{"compound": "orthorhombic perovskite neodymium gallium oxide", "method": "r²SCAN0", "remark": "the highest polar mode's", "TO phonon frequency at Γ [cm^-1]": 625}